Calculated properties

Task: estimate the r2SCAN shifted to the HSE06 gap result for northupite (Na3MgC2O6Cl).
Answer: energy at which direct absorption first reaches 10 per micrometre 7.69 eV, α_dir(589 nm) 0.00 per μm and ideal PCE at 0.5 μm absorber thickness (direct transitions only) 0.0 %

Q: What does HSE06 + SOC give for Ga2AuCuS4 (No. 82)?
A: The intrinsic Saa(900 K) is -673 μV/K and the intrinsic Seebeck coefficient along the c axis at 900 K is -648 μV/K.

Task: estimate the DFT-r2SCAN result for rock salt CaTe.
Answer: E_form -1.9 eV/atom
Experimentally, CaTe (Fm-3m) has a formation enthalpy of -65 kcal/mol (NaCl type, 298 K).

Q: What does DFT-HSE06 give for XeNO3F (No. 14)?
A: The calculated smallest direct gap is 4.45 eV, the calculated electronic band gap Eg with SOC included is 4.44 eV and the calculated spin-orbit-corrected direct band-gap energy is 4.44 eV.

Q: What does DFT-r2SCAN give for MgCoRhAl (F-43m)?
A: The plasma frequency is 4.67 eV, the √⟨v_F²⟩ is 6.47 ×10⁵ m/s and the λ × ρ0 is 14.8 ×10⁻¹⁶ Ω m².

Task: estimate the DFT-HSE06 result for N on Te's site in GaTeCl (Pnnm) (remark: further charges may be stable).
Answer: trap level Et − Ev (0/−1) 0.53 eV and trap depth Ec − Et (0/−1) 2.50 eV

Task: estimate the r2SCAN+rVV10 result for Te2O5(001) covered by Pt(111) (remark: this method failed a lab check: work of separation).
Answer: W_sep 1.09 J/m2

Q: What does DFT-r2SCAN give for Ba2PuO2(PO4)2 (C2/m)?
A: The absolute value of the spin moment μS at the Pu site (SOC included) is 1.55 μB and the total spin magnetization with SOC is 1.92 μB per formula unit.

Q: What does DFT-r2SCAN give for Ta2ScSr3O9 (No. 164)?
A: The electric field gradient (EFG) Vzz at scandium nuclei is -0.32 ×10²¹ V/m², the scandium electric field gradient (EFG) asymmetry parameter is 0.00, the magnitude of the Sc quadrupole coupling constant is 1.72 MHz, the max. NQR freq. (Sc) is 0.368 MHz, the electric field gradient (EFG) Vzz at tantalum nuclei is 0.97 ×10²¹ V/m² and the tantalum electric field gradient (EFG) asymmetry parameter is 0.00.

Task: estimate the DFT-r2SCAN result for RuNi2Se4 (No. 2).
Answer: mean Ni Bader volume 11.4 Å³, mean Ru Bader volume 15.2 Å³ and mean Se Bader volume 20.8 Å³

Q: What does DFT-r2SCAN give for K3Rh2IrSe6 (C2/m)?
A: The calculated smallest direct gap is 1.24 eV and the calculated electronic band gap Eg with SOC included is 1.01 eV.

Task: estimate the DFT-r2SCAN result for Fe6LiGe4 (No. 166).
Answer: elastic tensor component C11 250 GPa, elastic tensor component C12 80.6 GPa, elastic tensor component C13 52.0 GPa, elastic tensor component C33 259 GPa, elastic tensor component C44 44.4 GPa and elastic tensor component C14 -8.4 GPa

Task: estimate the DFT-r2SCAN result for TaHfSi (No. 139).
Answer: volume 18 Å³/atom

Task: estimate the r2SCAN+rVV10 result for amorphous Si87Zr13 oxide (remark: a learned potential made the glass).
Answer: density 2.524 g/cm³, Young's modulus 59.307 GPa, average cation coordination number 4.105, average nearest-neighbor bond length 1.678 Å and E_form -3.037 eV/atom

Q: What does DFT-r2SCAN give for In2MgF8 (No. 12) (temperature: 300 K)?
A: The median velocity of phonons carrying heat along the best-conducting direction is 2.8 km s⁻¹ and the median lifetime of heat-carrying phonons along the direction of highest thermal conductivity is 6.5 ps.

Q: What does MACE-MPA-0 (machine-learned potential) give for SnGe2O6 (No. 46) (remark: without LO-TO splitting)?
A: The highest optical phonon frequency at Γ is 841 cm^-1.